We ran DFT-r2SCAN on the (001) surface of Ti2CuAl (P21/m) (15.0 Å film) and found that its surface energy is 2.56 J/m2.
When Cu2HgCl2Br2 (No. 5) is calculated with GFN1-xTB (tight binding) (remark: doubtful), the hole mass (harmonic mean over directions) is 5.854 m_e.
When Cd2SiTe4 (I-42m) is calculated with r²SCAN+rVV10, the distance to the next valence band is 0.00 eV.
We ran r²SCAN+rVV10 with HSE06 band edges on a vacant cadmium site in MgHg2Cd2Te5 (No. 119) (at the defect's most favorable μ limit) (remark: further charges may be stable) and found that its formation energy with Fermi level at valence band top (charge +4) is 2.15 eV, its formation energy with Fermi level at valence band top (charge +3) is 1.71 eV, its formation energy with Fermi level at valence band top (charge +2) is 1.56 eV, its formation energy with Fermi level at valence band top (charge +1) is 2.11 eV, its formation energy with Fermi level at valence band top (charge 0) is 1.89 eV and its formation energy with Fermi level at valence band top (charge -2) is 2.28 eV.
We ran DFT-r2SCAN on AuAlSn (No. 129) and found that its states at the Fermi level is 0.33 per eV per atom.
When trigonal Mg3Nb6O11(01-12)/orthorhombic BaMgF4(010) is calculated with r²SCAN+rVV10 with HSE06 band edges, the valence offset (film less substrate) is 7.06 eV and the conduction offset (film less substrate) is -1.22 eV.
We ran r²SCAN+rVV10 on chalcopyrite cadmium tin arsenide and found that its thermal pressure at 300 K (a) is 0.94 MPa/K, its thermal pressure at 300 K (b) is 0.94 MPa/K and its thermal pressure at 300 K (c) is 0.81 MPa/K.
We ran DFT-r2SCAN on Nb5Mo3 (No. 123) and found that its colour CIELAB (L*) is 82, its colour CIELAB (a*) is 1, its colour CIELAB (b*) is 0.00 and its colour CIELAB (C*) is 1.
When the (110) surface of AlSb (F-43m) (ending in AlSb over AlSb, from the bulk band edges) is calculated with DFT-HSE06, the surface ionization energy is 5.21 eV. Experimentally, it has a surface ionisation energy of 5.22 eV (single crystal, (110) face, 2e+17 carriers per cm³, 300 K, p-type, photoemission threshold).
We ran DFT-r2SCAN on YBiO3 (No. 12) and found that its electrons per atom (filled shells, Y 4d) is 1.2, its band centre from the valence band top (filled shells, Y 4d) is -2.93 eV, its electrons per atom (filled shells, Bi 6s) is 1.7, its band centre from the valence band top (filled shells, Bi 6s) is -8.40 eV, its electrons per atom (filled shells, Bi 6p) is 1.4 and its band centre from the valence band top (filled shells, Bi 6p) is -3.49 eV.
We ran DFT-r2SCAN on Ba2CPNI2 (No. 8) (remark: doubtful) and found that its hole mass (harmonic mean over directions) is 1.600 m_e.
When SrAl4S7 (No. 31) is calculated with DFT-r2SCAN (remark: signs depend on the cell's orientation), the electrons' part of the Pockels coefficient (r33) is 1.09 pm/V, the electrons' part of the Pockels coefficient (r23) is -0.38 pm/V, the electrons' part of the Pockels coefficient (r13) is -0.39 pm/V, the electrons' part of the Pockels coefficient (r51) is -0.39 pm/V and the electrons' part of the Pockels coefficient (r42) is -0.38 pm/V.
When MgNi2O4 (No. 59) is calculated with r²SCAN+U, the states at the Fermi level per eV per atom of its element (Ni 3d) is 0.032 and the states at the Fermi level per eV per atom of its element (O 2p) is 0.034.
We ran r²SCAN+rVV10 on CsAgO(101) surface (No. 139) (terminated by a half-occupied layer of Cs, with O beneath) and found that its outer atoms move out from slab middle (Cs) is -0.10 Å.
When BaNi3FeO8 (No. 12) is calculated with r²SCAN+U, the bulk modulus is 96 GPa.
We ran DFT-r2SCAN on WMo2Fe (Cmmm) and found that its interband ε2 (3 eV) is 23 and its interband ε2 (5 eV) is 16.
We ran HISS on bromellite (beryllia) (ε_[1-100] = -1%, uniaxial) and found that its theoretical band gap is 10.92 eV. Measurements on unstrained BeO (P63mc) find a band gap of 10.4 eV.
We ran DFT-PBEsol on CoPdPt2N (No. 123) and found that its energy of formation is 0.28 eV/atom.
We ran DFT-r2SCAN on WIr3 (Pmmn) and found that its colour CIELAB (L*) is 82, its colour CIELAB (a*) is 0.00, its colour CIELAB (b*) is -1 and its colour CIELAB (C*) is 1.
When Ba4Ir3NbO12 (No. 166) is calculated with r²SCAN shifted to the HSE06 gap, the refractive index at 589 nm (across c) is 2.34 and the refractive index at 589 nm (along c) is 3.78.
When LiScSe2 (No. 166) is calculated with r²SCAN+rVV10, the bulk modulus is 52 GPa.
When Mg4VO5(001) surface (No. 87) (slab thickness = 8.5 Å) is calculated with rMS-RPBEl (remark: not the ground state), the net moment is 0.30 μB/atom.
We ran DFT-r2SCAN on CoInNbS3 (P21/m) and found that its volume is 20.4 Å³/atom.
When Y3PdPt2Sn3 (No. 189) is calculated with DFT-r2SCAN, the energy of formation is -1.12 eV/atom.